Computed values

Li2TlLaO4 (I-42m) was studied in r²SCAN + SOC, where its SOC-induced valence-band spin splitting equals 11 meV, its linear spin-splitting coefficient for holes equals 0.16 eV Å and its conduction-band spin splitting Δc equals 0.00 meV. rock-salt SrSe (non-spin-polarized) was studied in r²SCAN, where its formation enthalpy equals -2.38 eV per atom. As measured, SrSe (Fm-3m) has a formation enthalpy of -385.8 kJ/mol (298 K). MAX-phase Zr2InN was studied in r²SCAN with the coupling to phonons, where its linear specific heat coefficient γel (r2SCAN, incl. any SOC correction) equals 5.50 mJ/(mol K²). Within r²SCAN+U, GaMoO3 (C2/c) is found to have a Pugh's ductility index (B/G) of 3.57, a longitudinal wave speed cL of 6.17 km/s, a transverse speed of sound of 2.79 km/s, a mean sound velocity vm of 3.14 km/s, a Debye temp. of 398 K and a glass limit of κ_lat of 1.2 W m⁻¹ K⁻¹. NOIF4 (I4cm) (at 1 GPa) was studied in PBEsol+D3, where its electron effective mass m* equals 2.61 m_0. Within r²SCAN+rVV10, C5H6Cl2GaN (P-1) is found to have a calculated minimum direct band gap of 4.09 eV. Within HSE06, Sr4SnI4 (C2/m) is found to have a calculated minimum direct band gap of 0.80 eV, a calculated Eg (with SOC) of 0.69 eV and a calculated smallest direct gap including spin–orbit coupling (SOC) of 0.79 eV. Within r²SCAN, PbBiO(PO4) (P-1) (T = 300 K) is found to have an upper cut-off frequency enclosing 50% of the integrated spectral thermal conductivity κ(ω) of 33 1/cm and an upper cut-off frequency enclosing 90% of the integrated spectral thermal conductivity κ(ω) of 286 1/cm. Within PET-OMat-S (machine-learned potential), Ti5Ru6Al (Immm) is found to have a bulk modulus of 203 GPa. Within r²SCAN, Ca2NiSi3 (Fmmm) is found to have a NN Ni–Si separation of 2.22 angstrom and a NN Ca–Si separation of 3.13 angstrom. Within r²SCAN, MoFeCo6 (P4/mmm) is found to have a shortest Co–Co bond length of 2.49 angstrom, a NN Fe–Co separation of 2.49 angstrom and a NN Mo–Co separation of 2.52 angstrom. Within HSE06, C6H12O4·H2O (C2) is found to have a calculated E_gap of 7.42 eV. Within r²SCAN+U and HSE06, KNiCl3 (P63cm) is found to have a strongest IR peak position of 255 1/cm, an IIR of the strongest band of 177 km/mol, a sum of infrared (IR) band intensities of 572 km/mol and a highest longitudinal-optic (LO) polar mode frequency of 284 1/cm. Within r²SCAN+rVV10, LaO(NO3) (Pcca) is found to have a shear modulus μ of 32.9 GPa, a tensile modulus of 84.9 GPa, a Poisson ratio (ν) of 0.29, a ρ of 4.72 g cm⁻³, an incompressibility K of 62.6 GPa and an elastic anisotropy (universal index) of 1.0. Within r²SCAN, the neutral V_Sr defect in SrTi(PO4)2 (C2/c) (strontium-rich environment) is found to have a ΔEf without atomic relaxation of 12.63 eV and a ΔM_tot of 2 Bohr magnetons. Sr2Rh2Br (P63/mmc) was studied in r²SCAN+rVV10, where its C_abs/V of a small sphere in water (400–700 nm) equals 16 μm²/μm³ and its C_abs/V of a small sphere in water (700–1350 nm) equals 3.8 μm²/μm³. Within PBEsol, Li2MgBr4 (Cmmm) (+0.8% uniaxial strain along [010]) is found to have a calculated E_gap of 4.52 eV. Within r²SCAN+rVV10, Ba3CeTh2P6 (C2/m) is found to have an average volume per atom of 29.4 A^3/atom. Within HSE06 + SOC, holes in wurtz-stannite AgCd2GaSe4 (Pmn21) is found to have a maximum power factor per unit relaxation time (PF/τ) for Seebeck magnitudes ≥ 100 μV/K at 300 K of 5.0 ×10¹⁰ W/(m K² s). Within r²SCAN+rVV10, the AlF3 (0001)/LaCuOSe (101) interface is found to have a work of separation of 1.11 J m-2, a shortest nearest-neighbor distance across the interface of 1.77 angstrom and an interfacial dipole energy of 2.97 eV. LaSnF7 (P21/c) was studied in r²SCAN, where its formation enthalpy equals -3.52 eV per atom. ZrCoRuAl (F-43m) was studied in r²SCAN, where its mean Bader charge on zirconium atoms equals 1.55 e, its mean Bader charge on cobalt atoms equals -1.02 e, its mean Bader charge on ruthenium atoms equals -2.05 e and its mean Bader charge on aluminum atoms equals 1.52 e. Within r²SCAN+rVV10, amorphous In39Sn39Ga22 oxide (remark: a learned potential made the glass) is found to have a mass density of 6.47 g cm⁻³. ZrTi7N8 (Fm-3m) was studied in r²SCAN, where its ħω_ph at 50% of cumulative ρ(77 K) equals 22 meV. Within r²SCAN, PdCuSb4 (P21/c) is found to have a bulk resistivity times mean free path along the axis where the product is largest of 17.4 ×10⁻¹⁶ Ω m². AgBi2NbO6 (P21/c) was studied in r²SCAN, where its average volume per atom equals 14.7 A^3/atom. Al2TeS5 (Pmc21) was studied in r²SCAN+rVV10, where its average volume per atom equals 22.8 A^3/atom. Nd3SbO7 (Cmcm) was studied in r²SCAN (remark: has imaginary modes), where its high-frequency dielectric constant equals 4.14, its refractive index equals 2.04, its birefringence equals 0.029, its below-bandgap Fresnel reflectance equals 0.116, its clamped-ion polarisability equals 19.3 Å³ per formula unit and its highest longitudinal-optic (LO) polar mode frequency equals 732 1/cm. FePd6Ag (P4/mmm) was studied in r²SCAN, where its volume magnetization μ0M equals 0.51 T and its spin polarisation at the Fermi level equals -56 %. TlCuTiTe3 (Cmcm) was studied in r²SCAN, where its ρ equals 7.09 g cm⁻³, its atomization energy per atom equals 3.44 eV per atom and its density of states at the Fermi level equals 0.099 per eV per atom. Ca4Zn3Sn (R-3m) was studied in r²SCAN, where its bulk resistivity times mean free path along the axis where the product is largest equals 13.7 ×10⁻¹⁶ Ω m². TaNbS4 (Pm) was studied in r²SCAN+rVV10, where its calculated minimum direct band gap equals 0.31 eV and its calculated Eg (with SOC) equals 0.15 eV.